DFT results

According to r2SCAN shifted to the HSE06 gap, Co$_2$BaS$_3$ in Cmcm, #63 has a calculated energy difference ΔE (absorption onset minus band gap) of 0.55 eV, an optical absorption edge at 10 μm⁻¹ (direct transitions only) of 2.54 eV, an optical absorption coefficient for vertical transitions at a wavelength of 589 nm of 0.00 per μm and a photovoltaic efficiency limit of a 0.5 μm film from direct optical transitions of 10.0 %.
At the r2SCAN+rVV10 level, the (131) surface of Y6Bi5Se in C2/m (ending in Y6Bi5Se over Y6Bi5Se) shows a WF of 3.6 eV.
According to r2SCAN+rVV10 with HSE06 band edges, the CaFe2O4-type strontium yttrium oxide (100)/orthorhombic indium vanadate (010) heterojunction has an E$_v$(film) - E$_v$(substrate) of 1.08 eV and an E$_c$(film) - E$_c$(substrate) of 1.74 eV.
At the r2SCAN+rVV10 level, C$_{15}$H$_{12}$ClNO$_2$ in C2, #5 shows a bulk modulus K of 12 GPa.
At the SevenNet-l3i5 (machine-learned potential) level, SrLaZn2Si2 in P-3m1 (+1.5% biaxial strain in the (0001) plane) shows a strain energy per atom of 3.693 meV atom⁻¹ and a mean in-plane stress σ$_∥$ (positive = tensile) of 1.634 GPa.
According to r2SCAN+rVV10, the potassium(110)/diplatinum silicide (100) interface has an interfacial work of separation of 1.56 J m⁻², a work of adhesion W$_{ad}$ (at most 2γ_metal) of 0.26 J m⁻², a wetting angle of 0 degrees and a metal–substrate distance of 2.18 Å.
According to HSE06 hybrid DFT, VRb$_2$TeSe$_2$ in C2/m, #12 has a calculated E$_g$ (direct) of 1.97 eV and a calculated SOC-corrected band gap of 1.89 eV.
According to r2SCAN meta-GGA, TaNbPd in I4mm has a density of states at the Fermi level of 0.85 per eV per atom.
At the HSE06 hybrid DFT level, BeLi$_4$Br$_6$ in Cc, #9 shows a calculated E$_g$ (direct) of 6.05 eV and a calculated SOC-corrected band gap of 5.95 eV.
According to MEAM (force field), Cu$_7$Co in P2$_1$/m, #11 has an average volume per atom of 12 Å³ per atom.
At the HSE06 hybrid DFT level, a P substitutional on S paired with a Cl substitutional on S in 2H-MoS$_2$ shows an E$_{bind}$ (Cl$_\text{S}^{•}$ + P$_\text{S}$′ → (Cl$_\text{S}$-P$_\text{S}$)$^{×}$, positive = bound) of 0.50 eV and an E$_{bind}$ (Cl$_\text{S}^{×}$ + P$_\text{S}$′ → (Cl$_\text{S}$-P$_\text{S}$)′, positive = bound) of 0.01 eV.
At the r2SCAN+U level, CrVP$_4$O$_{14}$ in P1, #1 shows a stiffness coefficient c$_{44}$ of 76.5 GPa, a stiffness coefficient c$_{55}$ of 68.5 GPa, a stiffness coefficient c$_{66}$ of 36.6 GPa, a stiffness coefficient c$_{14}$ of -4.2 GPa, a stiffness coefficient c$_{15}$ of -1.6 GPa and a stiffness coefficient c$_{16}$ of 23.1 GPa.
According to r2SCAN+rVV10, Fm-3m CeO2(111) on Pnma YCuS2(001) has an interfacial work of separation of 0.60 J m⁻², a shortest interatomic distance across the interface of 1.92 Å and an interface dipole Δ of -0.03 eV.
According to HSE06 hybrid DFT, hole carriers in SmTlSe$_2$ in R$\bar{3}$m, #166 has a 900 K Seebeck coefficient when doped to 1e+18 carriers per cubic centimeter of 476 uV/K, a 900 K Seebeck coefficient when doped to 1e+19 carriers per cubic centimeter of 282 uV/K and a 900 K Seebeck coefficient when doped to 1e+20 carriers per cubic centimeter of 119 uV/K.
According to r2SCAN meta-GGA, Ti5Ta3Al2B8C2 in P63/mmc has a ρ of 7.29 g/cm³, an energy relative to competing phases of 28 meV atom⁻¹ and an E$_{coh}$ per atom of 6.88 eV atom⁻¹.
According to HSEsol, Ta$_3$TiSi$_2$ in Fmm2, #42 has a density of states within about 0.2 eV of the Fermi energy of 0.448 states/eV per atom, an isotropic shear modulus μ (Hill approximation) of 143.4 GPa, an E$_{Hill}$ of 354.1 GPa, a ν$_H$ of 0.234, a longitudinal sound velocity v$_l$ (polycrystalline) of 5.986 km/s and a speed of sound (shear waves, polycrystal) of 3.526 km/s.
According to r2SCAN+rVV10, In4SbAs3 in P-43m (remark: without LO-TO splitting) has a highest Γ-point phonon frequency of 207 cm⁻¹.
According to r2SCAN meta-GGA, AgScO$_2$ in P6$_3$/mmc, #194 (under an applied pressure of 4 GPa) has a volume change of -2.824 %.
At the r2SCAN meta-GGA level, CoSr$_2$B$_{10}$ in Pbam, #55 shows a zz component of the Sr electric-field-gradient tensor in its principal axis system of 3.40 ×10²¹ V/m², a Sr quadrupolar asymmetry parameter η$_Q$ of 0.57, an absolute value of the nuclear quadrupole coupling constant of strontium of 25.1 MHz, a frequency of the uppermost Sr NQR line of 4.07 MHz, a zz component of the Co electric-field-gradient tensor in its principal axis system of -10.9 ×10²¹ V/m² and a Co quadrupolar asymmetry parameter η$_Q$ of 0.24.
At the r2SCAN meta-GGA level, Fe$_2$Mn$_2$Sc$_4$Si$_3$Ge in Pm, #6 ((010) biaxial strain, ε = -1.5%) shows a lattice parameter a of 6.577 Å, a cell length b of 3.874 Å, a c-axis lattice parameter of 7.560 Å, a ρ of 4.813 g/cm³, an avg. NN distance r$_{NN}$ of 2.560 Å and a shortest Ge nearest-neighbour distance of 2.514 Å.
At the DFT (PBEsol) level, V3CoNi2Si3 in P3m1 (remark: without LO-TO splitting) shows a highest Γ-point phonon frequency of 377 cm⁻¹.
At the r2SCAN with HSE06 band edges level, IrGa on top of AlGaN$_2$(000$\bar{1}$) (remark: this method failed its lab check) shows an n-type barrier height of 2.32 eV and a p-type barrier height of 1.86 eV.
According to DFT-LDA, Ga$_2$Ir$_3$Fe in P4/mmm, #123 ((110) biaxial strain, ε = +2%) has a magnetic moment per atom of 0.7 μB per atom.
According to r2SCAN+U, NaTlWF6 in P-31c has a N$_v$ at room temperature of 1.9e+20 per cm³, a ΔE to next VB (same spin) of 0.01 eV and an E$_{VBM}$ − E$_{VBM}$(opposite spin) of 2.26 eV.
According to r2SCAN meta-GGA, Ni$_4$CoLa in Cmmm, #65 has a lanthanum site moment of -0.13 Bohr magnetons and a cobalt site moment of 1.92 Bohr magnetons.
At the r2SCAN+rVV10 level, C$_6$H$_{11}$NO$_3$ in P2$_1$, #4 shows a zz component of the N electric-field-gradient tensor in its principal axis system of -3.73 ×10²¹ V/m², a N quadrupolar asymmetry parameter η$_Q$ of 0.10, an absolute value of the nuclear quadrupole coupling constant of nitrogen of 1.85 MHz and a frequency of the uppermost N NQR line of 1.43 MHz.
According to r2SCAN meta-GGA, Ga$_4$RhMg$_3$ in C2/m, #12 has a colour parameter L* of 83, a CIE 1976 a* coordinate of 1, a b* (CIELAB color) of 2 and a C* of 2.
According to r2SCAN+rVV10, BaAs in C2/m, #12 has an average atomic basin volume of barium from Bader analysis of 28.9 Å³ and an average atomic basin volume of arsenic from Bader analysis of 37.0 Å³.
At the r2SCAN+rVV10 shifted to the HSE06 gap level, GdCsSiS$_4$ in P2$_1$2$_1$2$_1$, #19 shows an optical absorption edge at 1 μm⁻¹ (direct transitions only) of 3.93 eV, a calculated energy difference ΔE (absorption onset minus band gap) of 0.04 eV, an optical absorption edge at 10 μm⁻¹ (direct transitions only) of 4.52 eV, an optical absorption coefficient for vertical transitions at a wavelength of 589 nm of 0.00 per μm and a photovoltaic efficiency limit of a 0.5 μm film from direct optical transitions of 0.1 %.
At the PBEsol+DMFT level, AuPd$_2$Ta in R$\bar{3}$m, #166 shows a maximum long-time d-shell magnetic moment in the paramagnetic phase of 0.026 Bohr magnetons, a largest equal-time local magnetic moment of any d shell of 0.740 Bohr magnetons and a quasiparticle mass renormalisation of 1.026.
At the r2SCAN+U level, V$_4$CaO$_8$ in C2/m, #12 shows a μ$_{0M}$ of 0.42 T.
According to HSE06 hybrid DFT, InTlAg$_2$I$_4$ in P2/m, #10 has a calculated energy band gap of 2.3 eV.